Computed values

## monoclinic ScTaO$_{4}$ (space group C2/c)
MACE-MPA-0+D3(BJ) (machine-learned potential) results
unit-cell volume: 266.4 Å³
number of formula units Z: 4

## tetragonal BaAuCdGe$_{2}$ (space group I$\bar{4}$m2)
GGA-PBEsol results
unit-cell volume (10 atoms): 228.4 Å³

## tetragonal CoNi$_{12}$Au$_{3}$ (space group P4/mmm)
EAM (force field) results
unit-cell volume: 192.2 Å³
number of formula units Z: 1

## tetragonal AgHg$_{2}$AlSe$_{4}$ (space group I$\bar{4}$2m)
DFT-LDA results
unit-cell volume (16 atoms): 409.6 Å³
volume per atom: 25.60 Å³